Simulation summary

formula; space group; functional; volume of the unit cell (34 atoms) [Å³]
Ba₄K₂O₉Si₂; I4/m; r2SCAN; 597.0